Ca₂Pd₅Ga₄ [Fmmm, No. 69]
functional: r2SCAN
energy above hull: 46 meV/atom
cohesive energy: 4.03 eV/atom
states at Fermi level: 0.39 per eV per atom
unenhanced Sommerfeld coefficient: 10.1 mJ/(mol K²)
density: 7.15 g/cm³